r2SCAN+rVV10 predicts that monoclinic VS3 (P21/m) has a unit-cell volume of 142.5 Å³, a number of formula units Z of 2 and a volume per atom of 17.81 Å³.
DFT-r2SCAN gives rhombohedral Na2SrAg2As2 (R-3m) a unit-cell volume (hexagonal axes, Z = 3) of 482.4 Å³.
rev-vdW-DF2 gives K2NaRhH6 (P-3m1) a unit-cell volume of 162.9 Å³, a number of formula units Z of 1 and a volume per atom of 16.29 Å³.
DFT-PBEsol gives MgLa2HfO6 (R-3) a unit-cell volume (hexagonal axes, Z = 3) of 384.6 Å³.
DFT-r2SCAN gives rhombohedral Pb2CdSnS4 (R-3m) a unit-cell volume (hexagonal axes, Z = 3) of 586.7 Å³.
DFT-PBE gives Ruddlesden-Popper Sr2HfO4 a unit-cell volume of 217.2 Å³ and a number of atoms in the cell of 14.
HISS gives tetragonal RuNi2Ga3 (P4/mmm) a unit-cell volume of 73.97 Å³ and a number of atoms in the cell of 6.
optPBE-vdW gives RbInBr2 (C2/c) (remark: doubtful: it relaxed to a cell whose proportions differ from the given one's by over 8%) a unit-cell volume (Z = 4) of 637.4 Å³ and a volume per atom of 39.84 Å³.
PET-OMAD-S (machine-learned potential) predicts that SnSiO4 (I41/a) has a unit-cell volume of 234.3 Å³ and a number of formula units Z of 4.
DFT-r2SCAN predicts that tetragonal CsRh4Zn2Ge2 (P4/mmm) has a unit-cell volume (Z = 1) of 178.7 Å³ and a volume per atom of 19.86 Å³.
DFT (LDA) predicts that orthorhombic Pb2SnS3 (Immm) has a unit-cell volume (Z = 2) of 288.6 Å³.
optB86b-vdW gives cubic Ru2P (Fm-3m) a unit-cell volume (Z = 4) of 169.0 Å³.